With r2SCAN with HSE06 band edges, we obtain for a vacancy on the F sublattice (V_F) in cubic GaLiK2F6 (space group Fm-3m) (growth conditions most conducive to defect formation) a defect formation energy of the +1 charge state for EF at the valence band edge of -4.53 eV, a defect formation energy of the 0 charge state for EF at the valence band edge of 1.66 eV and a defect formation energy of the -1 charge state for EF at the valence band edge of 8.29 eV.

Calculations on a Li-on-Cd substitution (Li_Cd) in cubic ordered Hg0.125Cd0.875Te (space group F-43m) (Wyckoff position 24g (0.0, 0.25, 0.25), chemical potential limit giving the lowest defect formation energy) with r2SCAN+rVV10 with HSE06 band edges yield a defect formation energy of the +1 charge state for EF at the valence band edge of 0.89 eV, a defect formation energy of the 0 charge state for EF at the valence band edge of 0.83 eV and a defect formation energy of the -1 charge state for EF at the valence band edge of 0.89 eV.

Calculations on a vacancy on the Se sublattice (V_Se) in monoclinic Al2Ag2Se3S (space group C2) (Wyckoff 2a (0, 0.71, 0), at the chemical potential limit that most favors the defect) with r2SCAN with HSE06 band edges yield a defect formation energy of the +2 charge state for EF at the valence band edge of 0.55 eV, a defect formation energy of the +1 charge state for EF at the valence band edge of 2.29 eV, a defect formation energy of the 0 charge state for EF at the valence band edge of 2.17 eV, a defect formation energy of the -1 charge state for EF at the valence band edge of 4.25 eV and a defect formation energy of the -2 charge state for EF at the valence band edge of 6.86 eV.

With r2SCAN with HSE06 band edges, we obtain for interstitial Li (Li_i) in cubic Mg2Si (space group Fm-3m) (growth conditions most conducive to defect formation) a defect formation energy of the +1 charge state for EF at the valence band edge of -0.29 eV and a defect formation energy of the 0 charge state for EF at the valence band edge of 0.26 eV.

With r2SCAN+rVV10 with HSE06 band edges, we obtain for a Br-on-Te substitution (Br_Te) in orthorhombic Ga2Te5 (space group Cmc21) (Wyckoff 4a (0, 0.14, 0.57), at the chemical potential limit that most favors the defect) a defect formation energy of the +1 charge state for EF at the valence band edge of 0.00 eV and a defect formation energy of the -1 charge state for EF at the valence band edge of 1.86 eV.

Calculations on a Si-on-Al substitution (Si_Al) in calcium ferrite-type Al2MgO4 (space group Pnma) (Wyckoff position 4c at (0.09, 0.25, 0.9), growth conditions giving the defect its lowest formation energy) with r2SCAN with HSE06 band edges yield a defect formation energy of the +1 charge state for EF at the valence band edge of -3.06 eV and a defect formation energy of the -1 charge state for EF at the valence band edge of 9.93 eV.

With r2SCAN with HSE06 band edges, we obtain for a Ni-on-Mo substitution (Ni_Mo) in tetragonal MoAl2O6 (space group P42/mnm) (growth conditions most conducive to defect formation) (remark: further charges may be stable) a defect formation energy of the -1 charge state for EF at the valence band edge of 5.03 eV and a defect formation energy of the -2 charge state for EF at the valence band edge of 6.18 eV.

With r2SCAN with HSE06 band edges, we obtain for Y on the Sr site (Y_Sr) in triclinic Y2SrSi3O10 (space group P-1) (growth conditions most conducive to defect formation) a defect formation energy of the +1 charge state for EF at the valence band edge of -3.91 eV, a defect formation energy of the -1 charge state for EF at the valence band edge of 8.19 eV, a defect formation energy of the -2 charge state for EF at the valence band edge of 14.80 eV and a defect formation energy of the -3 charge state for EF at the valence band edge of 21.56 eV.